First-principles data

r2SCAN meta-GGA run on CaFeOSe [Pnma] finished: formation energy relative to the convex hull = 45 meV/atom, cohesive energy (E_coh) = 4.86 eV per atom, volumetric mass density = 4.22 g/cm³
r2SCAN+U run on CsF6Mo [Immm] finished: formation energy relative to the convex hull = 39 meV/atom, volumetric mass density = 2.41 g/cm³
r2SCAN+rVV10 run on Ba2MgS5Zr [Cmc2_1] finished: formation energy relative to the convex hull = 39 meV/atom, cohesive energy (E_coh) = 5.16 eV per atom, volumetric mass density = 4.02 g/cm³
r2SCAN+U run on ordered CrSn0.5Ge0.5O4 [C2/m] finished: formation energy relative to the convex hull = 65 meV/atom, volumetric mass density = 5.77 g/cm³, formation enthalpy with spin-orbit coupling = -1.942 eV per atom
r2SCAN+rVV10 run on Ca2Sb [I4/mmm] finished: formation energy relative to the convex hull = 0.0 meV/atom, cohesive energy (E_coh) = 3.47 eV per atom, volumetric mass density = 3.58 g/cm³, formation enthalpy with spin-orbit coupling = -1.065 eV per atom; vs experiment: Ca2Sb (I4mm): density = 3.65 g/cm³ (single crystal)
r2SCAN+rVV10 run on Br3H4NTl [P1] finished: formation energy relative to the convex hull = 21 meV/atom, cohesive energy (E_coh) = 2.94 eV per atom, volumetric mass density = 4.31 g/cm³, formation enthalpy with spin-orbit coupling = -0.604 eV per atom
r2SCAN+rVV10 run on KNaZrSe3 [C2/c] finished: formation energy relative to the convex hull = 59 meV/atom, cohesive energy (E_coh) = 4.20 eV per atom, volumetric mass density = 3.70 g/cm³
r2SCAN+rVV10 run on Br6CsScSr [P-31c] finished: formation energy relative to the convex hull = 70 meV/atom, cohesive energy (E_coh) = 3.87 eV per atom, volumetric mass density = 3.40 g/cm³
r2SCAN meta-GGA run on Bi2Li3S6Sm [C2/m] (remark: 4f levels left out) finished: formation energy relative to the convex hull = 0.0 meV/atom, volumetric mass density = 5.02 g/cm³, formation enthalpy with spin-orbit coupling = -1.209 eV per atom
r2SCAN+rVV10 run on C11H8Br2 [P21] finished: formation energy relative to the convex hull = 268 meV/atom, cohesive energy (E_coh) = 4.94 eV per atom, volumetric mass density = 2.00 g/cm³
r2SCAN meta-GGA run on Li2Ca2P6O18·8H2O [P-1] finished: formation energy relative to the convex hull = 28 meV/atom, cohesive energy (E_coh) = 4.57 eV per atom, volumetric mass density = 2.25 g/cm³
r2SCAN meta-GGA run on Na3O8PtSc3 [R-3m] finished: formation energy relative to the convex hull = 16 meV/atom, cohesive energy (E_coh) = 5.55 eV per atom, volumetric mass density = 4.76 g/cm³, formation enthalpy with spin-orbit coupling = -2.641 eV per atom
r2SCAN meta-GGA run on CaCuF8Hg2 [P-1] finished: formation energy relative to the convex hull = 37 meV/atom, cohesive energy (E_coh) = 3.46 eV per atom, volumetric mass density = 6.69 g/cm³, formation enthalpy with spin-orbit coupling = -2.289 eV per atom
r2SCAN+rVV10 run on CeErK2Se4 [P2/m] (remark: 4f levels left out) finished: formation energy relative to the convex hull = 10 meV/atom, volumetric mass density = 4.94 g/cm³, net magnetisation (Er-4f moments not included) = 1 μB per formula unit
r2SCAN+U run on MnNaO4V [Pnma] finished: formation energy relative to the convex hull = 0.0 meV/atom, volumetric mass density = 3.70 g/cm³
r2SCAN+rVV10 run on Ce4Te3S4 [C2/m] finished: formation energy relative to the convex hull = 26 meV/atom, cohesive energy (E_coh) = 5.38 eV per atom, volumetric mass density = 5.21 g/cm³, formation enthalpy with spin-orbit coupling = -1.988 eV per atom